Computed values

α-copper(II) orthovanadate (Cu3V2O8) [P-1], element: O by harmonic phonons (r2SCAN+U, with PBEsol+U's Born charges) -> upper limit over lower limit of the lowest-frequency gap in the r2SCAN+U phonon spectrum (set to 1 without a gap) 1.07, E_ZPE (r²SCAN+U) 70.9 meV atom⁻¹, r2SCAN+U vibrational entropy S_vib at 298 K 263 J/(mol K), r2SCAN+U harmonic constant-volume heat capacity at 298 K 240 J/(mol K), average vibrational frequency of O atoms (r2SCAN+U) 447 cm-1, O mean force constant ⟨F⟩ from r2SCAN+U 249 N/m
Gd2Ti2O7 [Fd-3m], element: Gd by harmonic phonons (r2SCAN+U, with PBEsol's Born charges) -> upper limit over lower limit of the lowest-frequency gap in the r2SCAN+U phonon spectrum (set to 1 without a gap) 1.14, E_ZPE (r²SCAN+U) 62.5 meV atom⁻¹, r2SCAN+U vibrational entropy S_vib at 298 K 236 J/(mol K), r2SCAN+U harmonic constant-volume heat capacity at 298 K 214 J/(mol K), average vibrational frequency of Gd atoms (r2SCAN+U) 114 cm-1, Gd mean force constant ⟨F⟩ from r2SCAN+U 199 N/m